Simulation summary

We ran HSE06 on tetragonal KLi2PSe4 in I-42m and found that its calculated band gap is 2.31 eV.
We ran HSE06 on cubic Ba2NbO6W in Fm-3m and found that its calculated band gap is 0.35 eV.
When orthorhombic Cu3NbS2Te2 in Cmm2 is calculated with GW (G₀W₀@r2SCAN), the calculated band gap is 1.71 eV.
When tetragonal Bi2IrSc4 in I4/mcm is calculated with HSE06, the calculated band gap is 0.00 eV.
We ran HSE06+D3 on (SF3)(BF4) in P-3 and found that its calculated band gap is 7.41 eV.
When rhombohedral platinum diselenide in R-3m is calculated with HSE06+D3, the calculated band gap is 0.91 eV. When PtSe2 (1T, P-3m1) is measured, the band gap is 0.62 eV (film, bilayer, scanning tunneling spectroscopy).
We ran HSE06 on hexagonal AgGaZr in P-6m2 (on the lattice of ZrAgAl) and found that its calculated band gap is 0.00 eV.
When trigonal N4Ta2VW in P3m1 (-3.6% biaxial strain in the (0001) plane) is calculated with MVS, the calculated band gap is 0.00 eV.
When tetragonal Co2LaSi2 in I4/mmm (on the lattice of LaOs2Si2) is calculated with HISS, the calculated band gap is 0.00 eV.
We ran HSE06 on hexagonal Cr3KTe3 in P6_3/m and found that its calculated band gap is 1.13 eV.
We ran HSE06 on rhombohedral Br6GeHf in R3 and found that its calculated band gap is 3.72 eV.
When triclinic C16H10O4S10 in P-1 (at 2 GPa) is calculated with TPSSh, the calculated band gap is 1.18 eV.
We ran r2SCAN+U+rVV10 on rhombohedral FeMn3O8 in R-3m and found that its calculated band gap is 1.54 eV.
We ran HSE06 on tetragonal rubidium azide in P4/mmm (on the lattice of CsN3) and found that its calculated band gap is 4.80 eV.
When tetragonal AgAsIn2S2 in I-4m2 (at 2 GPa) is calculated with HSE06, the calculated band gap is 0.87 eV.
We ran MS2 on tetragonal GaGeNb2Sb2 in P-4m2 and found that its calculated band gap is 0.00 eV.
We ran r2SCAN on NaTlAl2(CN2)4 in P21212 and found that its calculated band gap is 3.58 eV.
We ran HSE06 on C7H13NO2S2 in P21 and found that its calculated band gap is 5.37 eV.
When In4NP2As in P-4m2 is calculated with HSE06, the calculated band gap is 0.37 eV.
We ran r2SCAN+rVV10 on monoclinic AlLiSiTe4 in Pm and found that its calculated band gap is 0.34 eV.
When monoclinic Au4Li3Ni2 in C2/m is calculated with HSE06, the calculated band gap is 0.00 eV.
When ZrSiC2 in P63mc (-2.25% biaxial strain in the (0001) plane) is calculated with M11, the calculated band gap is 5.76 eV.
We ran HISS+SOC on cubic AsCuPt2 in Fm-3m and found that its calculated band gap is 0.00 eV.
We ran HSE06 on hexagonal Se2SnTa in P6_3/mmc and found that its calculated band gap is 0.00 eV.